[r2SCAN] CaFe2Sb2P6O24 (R-3, rhombohedral), 121Sb Mössbauer spectrum: Sb isomer shift relative to InSb = 9.49 mm/s, Sb quadrupole coupling constant = -0.34 mm/s, Vzz(Sb) = 0.77 ×10²¹ V/m², EFG asymmetry parameter η at the Sb site = 0.00
[r2SCAN+rVV10] CeK2SbSe4 (P2/m, monoclinic), 121Sb Mössbauer spectrum: Sb isomer shift relative to InSb = -8.27 mm/s, Sb quadrupole coupling constant = 0.92 mm/s, Vzz(Sb) = -2.11 ×10²¹ V/m², EFG asymmetry parameter η at the Sb site = 0.89
[r2SCAN] Ra4LiSb3O12 (Im-3m, cubic), 121Sb Mössbauer spectrum: Sb isomer shift relative to InSb = 6.68 mm/s, Sb quadrupole coupling constant = 13.63 mm/s, Vzz(Sb) = -31.1 ×10²¹ V/m², EFG asymmetry parameter η at the Sb site = 0.00
[r2SCAN+rVV10] rubidium sodium indium antimonide Rb2NaInSb2 (Ibam, orthorhombic), 121Sb Mössbauer spectrum: Sb isomer shift relative to InSb = 0.51 mm/s, Sb quadrupole coupling constant = 10.15 mm/s, Vzz(Sb) = -23.1 ×10²¹ V/m², EFG asymmetry parameter η at the Sb site = 0.02
[r2SCAN+rVV10] lanthanum platinum antimonide LaPtSb (P6_3/mmc, hexagonal), 121Sb Mössbauer spectrum: Sb isomer shift relative to InSb = 2.13 mm/s, Sb quadrupole coupling constant = 6.36 mm/s, Vzz(Sb) = -14.5 ×10²¹ V/m², EFG asymmetry parameter η at the Sb site = 0.00
[r2SCAN] sodium beryllium antimonide NaBeSb (P6_3/mmc, hexagonal), 121Sb Mössbauer spectrum: Sb isomer shift relative to InSb = 2.01 mm/s, Sb quadrupole coupling constant = -2.32 mm/s, Vzz(Sb) = 5.28 ×10²¹ V/m², EFG asymmetry parameter η at the Sb site = 0.00
[r2SCAN] LiSb4F13 (I-4, tetragonal), 121Sb Mössbauer spectrum: Sb isomer shift relative to InSb = -7.45 mm/s, Sb quadrupole coupling constant = 15.11 mm/s, Vzz(Sb) = -34.5 ×10²¹ V/m², EFG asymmetry parameter η at the Sb site = 0.16
[r2SCAN+rVV10] Cs3Sb2I6Br3 (P-3m1), 121Sb Mössbauer spectrum: Sb isomer shift relative to InSb = -7.94 mm/s, Sb quadrupole coupling constant = 1.53 mm/s, Vzz(Sb) = -3.50 ×10²¹ V/m², EFG asymmetry parameter η at the Sb site = 0.00
[r2SCAN] Mg2MnSbO6 (P1), 121Sb Mössbauer spectrum: Sb isomer shift relative to InSb = 7.72 mm/s, Sb quadrupole coupling constant = 4.60 mm/s, Vzz(Sb) = -10.5 ×10²¹ V/m², EFG asymmetry parameter η at the Sb site = 0.04
[r2SCAN+rVV10] Tl5SbS4Cl2 (Amm2, orthorhombic), 121Sb Mössbauer spectrum: Sb isomer shift relative to InSb = 2.40 mm/s, Sb quadrupole coupling constant = 1.10 mm/s, Vzz(Sb) = -2.51 ×10²¹ V/m², EFG asymmetry parameter η at the Sb site = 0.36
[r2SCAN+rVV10] barium tin antimonide BaSn4Sb2 (R-3m, rhombohedral), 121Sb Mössbauer spectrum: Sb isomer shift relative to InSb = -0.71 mm/s, Sb quadrupole coupling constant = 0.27 mm/s, Vzz(Sb) = -0.62 ×10²¹ V/m², EFG asymmetry parameter η at the Sb site = 0.00